{"compound": "a-Te-Ge (49 at.% Ge, balance Te)", "method": "r2SCAN", "remark": "a learned potential made the glass", "DC dielectric constant": 29.006}
{"compound": "amorphous Zr44Hf37Ta19 oxide", "method": "r2SCAN", "remark": "a learned potential made the glass", "DC dielectric constant": 23.043}